Simulation summary

La$_{3}$LuBiSb$_{3}$ [No. 38] by r2SCAN => cell volume V 542.2 Å³, number of atoms in the cell 16, volume per atom 33.89 Å³
BaCaPt$_{2}$ [No. 59] by r2SCAN => cell volume V 210.5 Å³, number of formula units Z 2